First-principles data

At the r²SCAN+rVV10 shifted to the HSE06 gap level, monoclinic PdPuCl6 [C2/m] shows a calculated optical absorption onset relative to Eg of 0.02 eV, an optical absorption edge at 10 μm⁻¹ (direct transitions only) of 2.16 eV and an ideal PCE at 0.5 μm absorber thickness (direct transitions only) of 22.4 %.
According to r2SCAN, rhombohedral KCu4Sb2 [R-3m] has a magnitude of CQ(Sb) of 81.3 MHz and a highest ν_NQR(Sb) of 24.4 MHz.
At the r2SCAN level, LaNi2Sn2 [P21/m] shows a (ρλ)_max (worst transport axis) of 21.0 ×10⁻¹⁶ Ω m².
At the r2SCAN level, a monoclinic Ti5O(11-1) slab [C2/c] shows a γ_surf of 2.3 J m-2.
At the r²SCAN+rVV10 shifted to the HSE06 gap level, monoclinic CsKSiSe3 [C2/m] shows an optical absorption edge at 1 μm⁻¹ (direct transitions only) of 3.41 eV, a calculated optical absorption onset relative to Eg of 0.45 eV, an optical absorption edge at 10 μm⁻¹ (direct transitions only) of 4.15 eV, a coefficient of direct absorption for 589 nm light of 0.00 per μm and an ideal PCE at 0.5 μm absorber thickness (direct transitions only) of 1.5 %.
At the r2SCAN level, cubic Fe2MoAl [Fm-3m] shows a mean atomic volume of 13 Å³ per atom.
At the HSE06 level, Ca substituting for In in zinc-blende InAs [F-43m] (1 in 16) shows a calculated maximum bandgap in the neighbourhood of the Fermi energy of 0.503 eV and a calculated ε(lowest unoccupied) − ε(highest occupied) of 0.000 eV. Measurements on undoped InAs (zincblende, F-43m) find a band gap of 0.35 eV (300 K).
According to r2SCAN, rhombohedral Ti7Al6 [R-3m] has a mean atomic volume of 16 Å³ per atom.
At the r²SCAN+rVV10 level, monoclinic In6GaBi2 [C2/m] shows an E_form of 0.0 eV per atom.
At the r²SCAN+rVV10 level, tetragonal Cs4PuS4 [I-42m] shows a mean atomic volume of 39 Å³ per atom.
At the r2SCAN level, triclinic Zr6RuC [P-1] shows a mean atomic volume of 20 Å³ per atom.
According to r2SCAN, orthorhombic Sr3V2MoGe3 [Pmm2] has a mean atomic volume of 24 Å³ per atom.
According to HSE06+SOC, n-type carriers in orthorhombic BaAl2Se4 [Cccm] has an absolute Seebeck coefficient S(T = 600 K) at doping level N = 1e+18 cm⁻³ of -519 μV/K, an absolute Seebeck coefficient S(T = 600 K) at doping level N = 1e+19 cm⁻³ of -324 μV/K and an absolute Seebeck coefficient S(T = 600 K) at doping level N = 1e+20 cm⁻³ of -162 μV/K.
According to r2SCAN, ScAu5 [Cmmm] has a real part of the dielectric constant at a wavelength of 633 nm of -5.4 and an optical dielectric constant (imaginary part, 633 nm) of 12.
According to PBEsol, orthorhombic Hf5SnSe12 [F222] has an elastic-constant Debye temperature TD of 198.1 K.
At the r²SCAN+D3(BJ) level, rhombohedral AlGaSnI6 [R3] (-0.5% uniaxial deformation along [1-100]) shows a lowest optical-branch frequency at the BZ center (negative for an imaginary mode) of 22.11 cm⁻¹.
At the r²SCAN+U level, tetragonal CrTiMoO6 [P42nm] shows a convex hull distance ΔE_hull of 10 meV per atom and a density of 5.11 g/cm3.
According to PBEsol, trigonal WRuN2 [P3m1] has a lowest optical-branch frequency at the BZ center (negative for an imaginary mode) of 85.78 cm⁻¹.
At the r2SCAN level, monoclinic Nb5Pb [P2/m] shows a calculated E_gap of 0.0 eV.
At the r2SCAN level, tetragonal YPt6Ga [P4/mmm] shows a DOS at EF with SOC of 0.71 per eV per atom.
According to r2SCAN, tetragonal Ca2Ni4ZnP3 [P-4m2] has a magnitude of CQ(Zn) of 0.490 MHz and a highest ν_NQR(Zn) of 0.147 MHz.
At the r²SCAN+rVV10 level, monoclinic Fe2VSe3 [P21/m] shows a mean atomic volume of 20 Å³ per atom.
At the r²SCAN+rVV10 level, melt-quenched amorphous SiC (mass density 2.513 g cm⁻³) (remark: a learned potential made the glass) shows a Young's modulus of 218.771 GPa, an avg. bond length of 1.946 Å, an energy of formation ΔEf of 0.271 eV per atom and a P of -13.486 GPa.
At the r2SCAN level, rhombohedral PdPt2Bi2 [R-3m] shows a R(450 nm) of 55 %, a R(550 nm) of 64 %, a R(633 nm) of 68 % and a R(650 nm) of 68 %.